DFT results

| Crystal | Space group | Functional | Result |
|---|---|---|---|
| O₈Pb₅ | C2/m | HSE | conventional cell volume (26 atoms) 444.6 Å³ |
| Al₂Ru₃Si | P-3m1 | GGA-PBEsol | conventional cell volume (6 atoms) 76.73 Å³; volume per atom 12.79 Å³ |
| NiPtZr₄ | P4/mmm | EAM (force field) | conventional cell volume (6 atoms) 117.2 Å³ |
| LaNO₂Zr | I2₁2₁2₁ | r²SCAN | conventional cell volume 283.4 Å³; number of formula units Z 4 |
| S₃Sn₂Sr | P-3m1 | r²SCAN | conventional cell volume 155.5 Å³; number of formula units Z 1; volume per atom 25.91 Å³ |
| CaIr2Ge2 | Fmmm | DFT-LDA | conventional cell volume 345.2 Å³; number of atoms in the cell 20 |
| CsNaZn3O4 | Cm | r²SCAN | conventional cell volume (18 atoms) 256.5 Å³; volume per atom 14.25 Å³ |
| Al₂O₆W | P-31m | r²SCAN+U | conventional cell volume 83.70 Å³; number of atoms in the cell 9 |
| NTi₃Tl | Pm-3m | PET-OMat-S (machine-learned potential) | conventional cell volume 74.85 Å³; number of formula units Z 1; volume per atom 14.97 Å³ |
| Cd3SeTe2 | P3m1 | rSCAN | conventional cell volume (Z = 1) 197.2 Å³ |
| CoPtTaV | Pmmm | r²SCAN | conventional cell volume (Z = 1) 56.76 Å³; volume per atom 14.19 Å³ |
| Zr2WS2Se4 | P3m1 | rVV10 | conventional cell volume (Z = 1) 210.0 Å³; volume per atom 23.33 Å³ |
| Cd₂PoS | I-42d | HSE | conventional cell volume (Z = 4) 500.8 Å³; volume per atom 31.30 Å³ |
| 2H-S₂Ta | P6₃/mmc | r²SCAN+D3(BJ) | conventional cell volume (Z = 2) 117.3 Å³; volume per atom 19.55 Å³ |
| CdCl₆In₂Sr | R3 | GGA-PBEsol | conventional cell volume (hexagonal axes) 889.3 Å³; number of atoms in the cell 30 |
| BC₇Cs | Amm2 | GGA-PBEsol | conventional cell volume (Z = 2) 262.7 Å³; volume per atom 14.60 Å³ |